Computed values

Formula  Space group  Theory  Result
molybdenum monoarsenide  P-6m2, no. 187  GGA-PBEsol  cell volume 31.70 Å³; number of formula units Z 1; volume per atom 15.85 Å³
cubic BZO  -  GGA-PBEsol  cell volume V (Z = 1) 74.57 Å³; volume per atom 14.91 Å³
Y<sub>2</sub>NBi  P4/nmm, no. 129  r²SCAN  unit cell volume (Z = 2) 187.3 Å³
Li<sub>2</sub>AgBiO<sub>4</sub>  C2/c, no. 15  r²SCAN  unit cell volume 405.8 Å³; number of atoms in the cell 32